First-principles data

- VCrGaO6 [P42nm]: r2SCAN+U cell volume per atom 9.7 Å³ per atom
- GaHg2CuTe3S [Cm], (001) biaxial strain, ε = +3.6%: PET-OMAD-S+D3(BJ) (machine-learned potential) energy difference ΔE with respect to the unstrained lattice 8.947 meV atom⁻¹, direction-averaged in-plane stress σip (positive for tension) 1.468 GPa
- Ga2Ta(001) surface [Cmcm], terminated by Ga2Ta over Ga2Ta: r²SCAN surface energy 1.90 J m-2
- V3P2 [P4/m]: r²SCAN elastic stiffness C11 320 GPa, elastic stiffness C12 86.5 GPa, elastic stiffness C13 86.7 GPa, elastic stiffness C33 269 GPa, elastic stiffness C44 122 GPa, elastic stiffness C66 120 GPa